Simulation summary

* Al7Fe5Sc (Imm2): r2SCAN meta-GGA energy above hull 0.0 meV/atom, cohesive energy 4.39 eV/atom, states at Fermi level 0.35 per eV per atom, unenhanced Sommerfeld coefficient 10.7 mJ/(mol K²), density 4.66 g/cm³
* Hf2NbZn (P4/mmm): PBEsol+DMFT electronic heat capacity coefficient γ 10.556 mJ/(mol K²)
* Na2TiO3 (C2/c): r2SCAN meta-GGA vibrational entropy (50 K) 5.4 J/(mol K), vibrational entropy (100 K) 24.6 J/(mol K), vibrational entropy (200 K) 73.8 J/(mol K), vibrational entropy (298 K) 115.8 J/(mol K), vibrational entropy (600 K) 207.0 J/(mol K), vibrational entropy (1000 K) 280.2 J/(mol K) [experiment: Na2TiO3 (phase not stated): standard entropy 121.6 J/(mol K) (298.15 K)]
* C3Cr2Y2 (C2/m): PBEsol+DMFT electronic heat capacity coefficient γ 13.307 mJ/(mol K²)
* Rh2PdB2 (Cc): r2SCAN meta-GGA energy above hull 79 meV/atom, cohesive energy 5.78 eV/atom, states at Fermi level 0.30 per eV per atom, unenhanced Sommerfeld coefficient 3.55 mJ/(mol K²), density 9.77 g/cm³
* RhV (Cmmm): r2SCAN meta-GGA lowest optical phonon at the zone centre (negative if imaginary) 142.3 cm⁻¹, mean linear thermal expansion coefficient at 300 K 7.753 10⁻⁶/K, mean Grüneisen parameter at 300 K 1.998, heat capacity at constant pressure at 300 K 47.70 J/(mol K), entropy at 298.15 K 58.34 J/(mol K)
* Cu4Ge4Zr3 (Immm): r2SCAN meta-GGA energy above hull 16 meV/atom, cohesive energy 4.90 eV/atom, states at Fermi level 0.44 per eV per atom, unenhanced Sommerfeld coefficient 11.3 mJ/(mol K²), density 7.86 g/cm³
* Ba3FeRhO6 (R-3c): r2SCAN+U vibrational entropy (50 K) 23 J/(mol K), vibrational entropy (100 K) 78 J/(mol K), vibrational entropy (200 K) 186 J/(mol K), vibrational entropy (298 K) 272 J/(mol K), vibrational entropy (600 K) 446 J/(mol K), vibrational entropy (1000 K) 582 J/(mol K)
* amorphous Hf64Lu36 oxide: r2SCAN+rVV10 (remark: a learned potential made the glass) vibrational entropy at 300 K 2.60 k_B per atom, zero-point energy 64.1 meV/atom
* GeTaV (P4/nmm): PBEsol+DMFT electronic heat capacity coefficient γ 4.392 mJ/(mol K²)
* C2CuN2Se2 (P21/c), in the unit cell of C2HgN2Se2: PBEsol+DMFT electronic heat capacity coefficient γ 11.445 mJ/(mol K²)
* a-Al–Ba–Si–Sr–O (22.2 at.% Al, 10.3 at.% Ba, 6.6 at.% Si, 2.1 at.% Sr and 58.8 at.% O): r2SCAN+rVV10 (remark: a learned potential made the glass) vibrational entropy at 300 K 2.25 k_B per atom, zero-point energy 81.3 meV/atom